Computed values

Calculations on C12H12Br2CdN2O2 in P-1 with r2SCAN+rVV10 yield an electron occupation of the 2p subshell per nitrogen atom of 3.7, an occupied N 2p band center relative to the valence band maximum of -3.47 eV, an electron occupation of the 1s subshell per hydrogen atom of 0.7, an occupied H 1s band center relative to the valence band maximum of -5.56 eV, an electron occupation of the 4d subshell per cadmium atom of 10 and an occupied Cd 4d band center relative to the valence band maximum of -6.82 eV. Calculations on CdZn₂(BO₃)₂ in P1, No. 1 with r2SCAN yield an electron occupation of the 4d subshell per cadmium atom of 9.9, an occupied Cd 4d band center relative to the valence band maximum of -6.54 eV, an electron occupation of the 3d subshell per zinc atom of 9.9, an occupied Zn 3d band center relative to the valence band maximum of -4.41 eV, an electron occupation of the 2p subshell per boron atom of 1.0 and an occupied B 2p band center relative to the valence band maximum of -4.76 eV. With r2SCAN+rVV10, we obtain for Y5AlBi2 in Pbam an electron occupation of the 4d subshell per yttrium atom of 2.1, an yttrium 4d band centre (filled states only, Fermi level at zero) of -1.72 eV, an electron occupation of the 3p subshell per aluminum atom of 2.5, an aluminum 3p band centre (filled states only, Fermi level at zero) of -1.37 eV, an electron occupation of the 6s subshell per bismuth atom of 1.6 and a bismuth 6s band centre (filled states only, Fermi level at zero) of -11.47 eV. With r2SCAN, we obtain for the lithium cerium uranium nitride Li₆Ce₂UN₆ in P-31m, No. 162 an electron occupation of the 5f subshell per uranium atom of 2.7, a uranium 5f band centre (filled states only, Fermi level at zero) of -1.86 eV, an electron occupation of the 2p subshell per nitrogen atom of 4.1 and a nitrogen 2p band centre (filled states only, Fermi level at zero) of -3.07 eV. Calculations on C₁₂H₆Br₂Cu₂FeN₈ in C2/c, No. 15 with r2SCAN+rVV10 yield an electron occupation of the 2p subshell per nitrogen atom of 3.4, an occupied N 2p band center relative to the valence band maximum of -5.40 eV, an electron occupation of the 1s subshell per hydrogen atom of 0.6, an occupied H 1s band center relative to the valence band maximum of -7.45 eV, an electron occupation of the 4p subshell per bromine atom of 4.9 and an occupied Br 4p band center relative to the valence band maximum of -3.64 eV. Calculations on La2YAg in Imm2 with r2SCAN yield an electron occupation of the 5d subshell per lanthanum atom of 2.4, a lanthanum 5d band centre (filled states only, Fermi level at zero) of -1.01 eV, an electron occupation of the 4f subshell per lanthanum atom of 0.1, a lanthanum 4f band centre (filled states only, Fermi level at zero) of -0.68 eV, an electron occupation of the 4d subshell per yttrium atom of 1.9 and an yttrium 4d band centre (filled states only, Fermi level at zero) of -0.92 eV. With r2SCAN+rVV10, we obtain for the praseodymium aluminum bromide PrAl₃Br₁₂ in P3₁21, No. 152 an electron occupation of the 5d subshell per praseodymium atom of 1.7, an electron occupation of the 3p subshell per aluminum atom of 1.5, an electron occupation of the 4p subshell per bromine atom of 5.3 and an occupied Br 4p band center relative to the valence band maximum of -1.72 eV. Calculations on the Sc-Zr-Al compound ScZrAl₂ in Pmma, No. 51 with r2SCAN yield an electron occupation of the 3d subshell per scandium atom of 1.9, a scandium 3d band centre (filled states only, Fermi level at zero) of -1.60 eV, an electron occupation of the 4d subshell per zirconium atom of 3.2, a zirconium 4d band centre (filled states only, Fermi level at zero) of -1.82 eV, an electron occupation of the 3p subshell per aluminum atom of 2.4 and an aluminum 3p band centre (filled states only, Fermi level at zero) of -2.62 eV.